First-principles data

tetragonal CaGd4ON4 (space group I4/m, No. 87)
functional: r²SCAN
Gd quadrupolar coupling constant CQ (absolute value): 360 MHz
highest Gd NQR frequency: 184 MHz
EFG Vzz (O): -0.21 ×10²¹ V/m²
η of the EFG at O: 0.00
O quadrupolar coupling constant CQ (absolute value): 0.129 MHz
highest O NQR frequency: 0.039 MHz

Pt2Ge/O-terminated diamond (001) Schottky contact
functional: r2SCAN with HSE06 band edges
remark: this method failed its lab check
n-type barrier height: 2.70 eV
p-type barrier height: 2.60 eV

monoclinic scandium indium aluminum nitride ScInAl4N6 (space group Cm, No. 8)
functional: LDA
electron band mass: 0.30 m0

Ca12Ag6Sn (space group Im-3)
functional: r²SCAN
EFG Vzz (Sn): 0.00 ×10²¹ V/m²